{"formula": "Cd2HgSSe2", "sg": "Cmc21", "xc": "SevenNet-l3i5 (machine-learned potential)", "cell volume V (24 atoms) [Å³]": 695.1, "volume per atom [Å³]": 28.96}
{"formula": "titanium monosilicide", "sg": "Cmcm", "xc": "PET-OMAD-S (machine-learned potential)", "cell volume V [Å³]": 116.2, "number of formula units Z": 4}
{"formula": "CsK3Te2", "sg": "Pmc21", "xc": "r2SCAN+rVV10", "cell volume V (12 atoms) [Å³]": 510.1, "volume per atom [Å³]": 42.51}
{"formula": "BaSrIn2O5", "sg": "Cc", "xc": "PBE", "cell volume V [Å³]": 604.4, "number of formula units Z": 4, "volume per atom [Å³]": 16.79}
{"formula": "Lu2Co3Ru3B4", "sg": "Cmmm", "xc": "PBE", "cell volume V (Z = 2) [Å³]": 287.7}
{"formula": "TlHgInCl6", "sg": "P312", "xc": "r2SCAN", "cell volume V [Å³]": 277.0, "number of formula units Z": 1}
{"formula": "MoAlB MAB phase", "sg": "Cmcm", "xc": "HSE06", "cell volume V [Å³]": 137.3, "number of atoms in the cell": 12, "volume per atom [Å³]": 11.44}
{"formula": "lithium hexafluorogermanate", "sg": "P-31m", "xc": "PET-MAD-S 1.6 (machine-learned potential)", "cell volume V (9 atoms) [Å³]": 86.21, "volume per atom [Å³]": 9.579}
{"formula": "Ba3Nb4O12", "sg": "P4mm", "xc": "r2SCAN", "cell volume V (19 atoms) [Å³]": 266.8, "volume per atom [Å³]": 14.04}
{"formula": "TiTaGe2Si2", "sg": "F222", "xc": "PET-OMat-S (machine-learned potential)", "cell volume V [Å³]": 369.6, "number of atoms in the cell": 24}
{"formula": "Ru2NiCu2Al5", "sg": "Cm", "xc": "HSE06", "cell volume V (Z = 2) [Å³]": 286.4, "volume per atom [Å³]": 14.32}
{"formula": "SrLiCu2", "sg": "R-3m", "xc": "MACE-MPA-0 (machine-learned potential)", "cell volume V (hexagonal axes, Z = 3) [Å³]": 263.9}
{"formula": "Nb4Ir5Zn", "sg": "P4/mmm", "xc": "r2SCAN", "cell volume V (10 atoms) [Å³]": 154.1}
{"formula": "AgSe2O5", "sg": "C2/c", "xc": "rev-vdW-DF2", "cell volume V [Å³]": 484.2, "number of formula units Z": 4}
{"formula": "BaScSi", "sg": "P4/nmm", "xc": "r2SCAN", "cell volume V [Å³]": 175.2, "number of atoms in the cell": 6}
{"formula": "Sr4AsBiO", "sg": "I4mm", "xc": "r2SCAN", "cell volume V (Z = 2) [Å³]": 418.9, "volume per atom [Å³]": 29.92}
{"formula": "Mg3UN4", "sg": "I4/mmm", "xc": "r2SCAN", "cell volume V (Z = 2) [Å³]": 182.6}
{"formula": "Pb3Si2C3", "sg": "Fmm2", "xc": "BEEF-vdW", "cell volume V (Z = 4) [Å³]": 662.0, "volume per atom [Å³]": 20.69}
{"formula": "LiNi4O5", "sg": "C2/m", "xc": "r2SCAN", "cell volume V (20 atoms) [Å³]": 174.6}
{"formula": "Y2Sc2Sn2C", "sg": "I4/mmm", "xc": "r2SCAN", "cell volume V (14 atoms) [Å³]": 322.7}
{"formula": "RbCuS", "sg": "P42/m", "xc": "r2SCAN", "cell volume V [Å³]": 304.4, "number of atoms in the cell": 12}
{"formula": "Sr2PdO4", "sg": "Cmmm", "xc": "vdW-DF3-opt1", "cell volume V (14 atoms) [Å³]": 231.8}
{"formula": "Nb4S9Br8", "sg": "I4mm", "xc": "r2SCAN+rVV10", "cell volume V (Z = 2) [Å³]": 1135}
{"formula": "Na32Mn7SnO32", "sg": "P1", "xc": "r2SCAN+U", "cell volume V (72 atoms) [Å³]": 969.8}